{"formula": "tetragonal TlCuMnSe2", "sg": "No. 119", "xc": "DFT (r2SCAN)", "average electron effective mass [mₑ]": 0.39}
{"formula": "orthorhombic Na2TiO3", "sg": "No. 44", "xc": "DFT-PBEsol", "remark": "doubtful", "average electron effective mass [mₑ]": 3.39}
{"formula": "KCeSiS4", "sg": "P21", "xc": "r2SCAN+rVV10", "average electron effective mass [mₑ]": 41.00}
{"formula": "tetragonal LiAgSO4", "sg": "No. 82", "xc": "DFT (r2SCAN)", "average electron effective mass [mₑ]": 0.63}
{"formula": "BaCo2S3", "sg": "Cmcm", "xc": "DFT (r2SCAN)", "average electron effective mass [mₑ]": 1.20}
{"formula": "monoclinic BiSbTe3", "sg": "No. 10", "xc": "r2SCAN+D4", "average electron effective mass [mₑ]": 0.12}
{"formula": "V2IBr3", "sg": "C2/m", "xc": "r2SCAN+U+rVV10", "average electron effective mass [mₑ]": 2.40}
{"formula": "hexagonal BI3", "sg": "No. 176", "xc": "r2SCAN+D3(BJ)", "remark": "doubtful: two programs disagree under rev-vdW-DF2", "average electron effective mass [mₑ]": 1.64}
{"formula": "tetragonal BaYTe2F", "sg": "No. 123", "xc": "r2SCAN+rVV10", "average electron effective mass [mₑ]": 0.30}
{"formula": "monoclinic SrSiAs2O8", "sg": "No. 12", "xc": "hybrid DFT (HSE06)", "average electron effective mass [mₑ]": 0.46}
{"formula": "monoclinic CoZrBr6", "sg": "No. 15", "xc": "r2SCAN+U+rVV10", "average electron effective mass [mₑ]": 8.30}
{"formula": "tetragonal TlPb8O4Br9", "sg": "No. 85", "xc": "r2SCAN+rVV10", "average electron effective mass [mₑ]": 0.85}